DFT results

ordered YTe₀.₅Se₀.₅ (R3m) by r2SCAN+rVV10 => tellurium electric field gradient (V_zz) 4.66 ×10²¹ V/m², electric field gradient asymmetry η at the tellurium nucleus 0.00, selenium electric field gradient (V_zz) -2.04 ×10²¹ V/m², electric field gradient asymmetry η at the selenium nucleus 0.00
Cu₂Ag₅ (I4/mmm) by r2SCAN meta-GGA => avg. Im ε_inter for λ from 800 to 2500 nm 5.3